Simulation summary

According to r²SCAN+rVV10, La5Sb4S [I4/m, tetragonal] has a unscreened plasma energy of free electrons of 2.73 eV, a least unscreened plasma energy over polarisations of 2.67 eV, a lowest plasmon of 0.82 eV, a width of clear window above plasmon of 0.22 eV, a sunlight absorbed by an opaque piece of 65 % and a daylight through a 10 nm film of 42 %.

According to r2SCAN meta-GGA, Ga2Pd2ScAc [P-3m1, trigonal] has a unscreened plasma energy of free electrons of 3.80 eV, a least unscreened plasma energy over polarisations of 3.33 eV, a lowest plasmon of 12.49 eV, a plasmonic quality −ε1/ε2 at 633 nm of 0.23, a sunlight absorbed by an opaque piece of 43 % and a daylight through a 10 nm film of 39 %.

According to r2SCAN meta-GGA, K3Pd3P2 [R-3m] has a unscreened plasma energy of free electrons of 2.00 eV, a least unscreened plasma energy over polarisations of 1.90 eV, a sunlight absorbed by an opaque piece of 63 %, a daylight through a 10 nm film of 70 %, a width of hyperbolic range of 0.00 eV and a mean interband ε2 from 800 to 2500 nm of 15.

At the r2SCAN meta-GGA level, PtPdIrRh [R3m, rhombohedral] shows a unscreened plasma energy of free electrons of 6.51 eV, a least unscreened plasma energy over polarisations of 5.31 eV, a plasmonic quality −ε1/ε2 at 633 nm of 0.79, a sunlight absorbed by an opaque piece of 21 %, a daylight through a 10 nm film of 13 % and a width of hyperbolic range of 0.00 eV.